Compound	Symmetry	System	Functional	Remark	ΔE relative to the R3 ordered structure (71% unlike pairs) [meV per atom]
LiBi2NbO6	R3	R3 order with 67% unlike pairs	HSE12s	doubtful: it includes the strain energy of another functional's geometry	65.15